[r²SCAN] Fe2Hg3Se2 (space group #139): calculated density = 7.94 g/cm^3, decomposition energy (negative if stable) = 30 meV per atom, atomisation energy per atom = 2.46 eV/atom
[r²SCAN] Zr5MnSn3 (space group #193): calculated density = 7.43 g/cm^3, decomposition energy (negative if stable) = 73 meV per atom, atomisation energy per atom = 5.10 eV/atom, density of states at the Fermi energy = 0.89 per eV per atom
[r²SCAN] Ba3Fe2PoO5 (space group P4/mmm): calculated density = 6.72 g/cm^3, atomisation energy per atom = 5.11 eV/atom, density of states at the Fermi energy = 0.33 per eV per atom
[r²SCAN] Mo3Re3Si2 (space group R32): calculated density = 13.07 g/cm^3, decomposition energy (negative if stable) = 147 meV per atom, atomisation energy per atom = 6.22 eV/atom, density of states at the Fermi energy = 0.54 per eV per atom
[r2SCAN+rVV10] K2AgAsSe4 (space group #121): calculated density = 4.46 g/cm^3, decomposition energy (negative if stable) = 19 meV per atom, atomisation energy per atom = 3.04 eV/atom
[r²SCAN] double perovskite Ba2LuRuO6: calculated density = 7.56 g/cm^3, decomposition energy (negative if stable) = -78 meV per atom, atomisation energy per atom = 5.94 eV/atom
[r²SCAN] CsCaCo4As4 (space group #123): calculated density = 6.03 g/cm^3, decomposition energy (negative if stable) = 14 meV per atom, atomisation energy per atom = 3.79 eV/atom, density of states at the Fermi energy = 0.44 per eV per atom
[r2SCAN+D4] C3O3N3Cl3 (space group #1): calculated density = 2.00 g/cm^3
[r2SCAN+U+rVV10] LiMnRuBr6 (space group #149): calculated density = 4.55 g/cm^3, decomposition energy (negative if stable) = 37 meV per atom
[r²SCAN] CuCl (space group #141): calculated density = 3.85 g/cm^3, atomisation energy per atom = 3.13 eV/atom [expt.: CuCl (F-43m): density = 4.15 g/cm³, cohesive energy = 596 kJ/mol (heats of formation)]
[r2SCAN+rVV10] LiMgCl3 (space group #11): calculated density = 2.28 g/cm^3, decomposition energy (negative if stable) = 21 meV per atom, atomisation energy per atom = 3.64 eV/atom
[r2SCAN+rVV10] Hg3In2Se5I2 (space group #1): calculated density = 6.57 g/cm^3, atomisation energy per atom = 2.44 eV/atom
[r²SCAN] Sc6IrAlSn (space group #174): calculated density = 5.09 g/cm^3, atomisation energy per atom = 4.85 eV/atom, density of states at the Fermi energy = 0.671 per eV per atom
[r²SCAN] Na2Tl3MnS4 (space group #1): calculated density = 5.38 g/cm^3, decomposition energy (negative if stable) = 97 meV per atom, atomisation energy per atom = 3.10 eV/atom
[r²SCAN] RuB (space group #63): calculated density = 9.63 g/cm^3, atomisation energy per atom = 6.37 eV/atom, density of states at the Fermi energy = 0.798 per eV per atom
[r²SCAN] USi2B2 (space group #12): calculated density = 7.98 g/cm^3, atomisation energy per atom = 5.69 eV/atom, density of states at the Fermi energy = 0.37 per eV per atom
[PBE] RbGd2F7 (space group #12): calculated density = 6.00 g/cm^3, decomposition energy (negative if stable) = 81 meV per atom, atomisation energy per atom = 5.37 eV/atom
[r2SCAN+rVV10] KBiThS4 (space group #26): calculated density = 5.29 g/cm^3, atomisation energy per atom = 4.66 eV/atom
[r²SCAN] CsRbCuP (space group #11): calculated density = 4.18 g/cm^3, atomisation energy per atom = 2.57 eV/atom
[r²SCAN] Ac3Au3Sb4 (space group #220): calculated density = 10.23 g/cm^3, atomisation energy per atom = 4.18 eV/atom
[r²SCAN] Ca3Fe2O5Br2 (space group #42): calculated density = 4.07 g/cm^3, decomposition energy (negative if stable) = 10 meV per atom, atomisation energy per atom = 5.09 eV/atom
[r2SCAN+rVV10] Ba2AsF (space group I-42d): calculated density = 5.02 g/cm^3, atomisation energy per atom = 4.33 eV/atom
[r²SCAN] Ca2Zr3O8 (space group C2/m): calculated density = 4.30 g/cm^3, decomposition energy (negative if stable) = 59 meV per atom, atomisation energy per atom = 6.95 eV/atom
[r²SCAN] ZrPb8S (space group #156): calculated density = 10.28 g/cm^3, decomposition energy (negative if stable) = 60 meV per atom, atomisation energy per atom = 3.43 eV/atom, density of states at the Fermi energy = 0.51 per eV per atom